DFT results

With r²SCAN with HSE06 band edges, we obtain for PtGe on top of GaAs (100) (remark: this method failed a lab check: a barrier's change between two contacts on one III–V crystal; this method failed a lab check: a barrier's change between two nitrides or other such compounds on Si or Ge) an n-type Schottky barrier height of 0.69 eV and a p-type Schottky barrier height of 0.53 eV.
With r²SCAN+U, we obtain for Mn$_{5}$Cr$_{4}$O$_{12}$ (P-1, No. 2) a net magnetization of 0.19 Bohr magnetons per atom.
With PBEsol, we obtain for KSnH (P2$_{1}$/m, No. 11) a v$_{t}$ (polycrystal) of 1.721 km s⁻¹ and an elastic Debye temperature θ$_{D}$ of 191.1 K.
Calculations on Ca$_{2}$ScS$_{3}$ (P-3m1, No. 164) with r2SCAN yield a DOS(E$_{F}$) of 0.28 per eV per atom.
With r2SCAN, we obtain for SrNiSn2 (Cmcm) a reflection dip wavelength λ$_{dip}$ of 530 nm and a reflectivity at the dip wavelength of 40 %.
With r²SCAN with HSE06 band edges, we obtain for Mn at the Nb position in sulvanite Cu$_{3}$NbS$_{4}$ an unpaired-spin count for q = 0 of 2, an unpaired-spin count for q = -1 of 3 and an unpaired-spin count for q = -2 of 4.
Calculations on FeNi$_{8}$ (I4/mmm, No. 139) with r2SCAN yield a dω/dP of the highest-frequency phonon of 2.5 cm-1/GPa, a γ$_{i}$ of the highest-frequency mode of 1.98, a lowest mode Grüneisen constant from 50 cm-1 upwards of 1.58 and a modulus of volume elasticity of 221 GPa.
With r²SCAN+rVV10, we obtain for LaScAs (P4/nmm) a V$_{zz}$ at the La nucleus of -1.49 ×10²¹ V/m², an asymmetry parameter of the electric field gradient at La of 0.00, an absolute value of the nuclear quadrupole coupling constant of lanthanum of 7.42 MHz, a max. NQR freq. (La) of 1.59 MHz, a V$_{zz}$ at the Sc nucleus of -0.95 ×10²¹ V/m² and an asymmetry parameter of the electric field gradient at Sc of 0.00.
Calculations on Mg2BiS (R-3m) with r2SCAN yield an unscreened free-carrier plasma energy ħω_p of 5.04 eV, a smallest eigenvalue of the unscreened plasma frequency tensor of 0.49 eV, a lowest-energy plasmon of 15.84 eV, an α$_{s}$ (opaque sample) of 50 % and a hyperbolic bandwidth of 1.11 eV.
Calculations on Co6NiPt (C2/m) with r2SCAN yield a magnetic polarization J of 1.58 T and a spin polarization ratio at the Fermi level of -65 %.
With r2SCAN, we obtain for ordered SrMg$_{2}$Ge$_{1.5}$Si$_{0.5}$ (P-4m2, No. 115) a Drude plasma frequency of 4.43 eV, a square root of the mean-square Fermi velocity of 8.98 ×10⁵ m/s, a ρλ of 26.5 ×10⁻¹⁶ Ω m², a lowest Drude plasma frequency of 0.67 eV, a maximum Drude plasma frequency of 5.41 eV and a resistivity scaling figure of merit ρλ for the best axis of 18.0 ×10⁻¹⁶ Ω m².
Calculations on S at the O position (next to 1 Mg and 3 Mo) in MgMo$_{2}$O$_{5}$ (Cmcm, No. 63) (1 in 30) with HSE06 (remark: doubtful: the cell isn't fully relaxed) yield a substitution energy of 0.45 eV.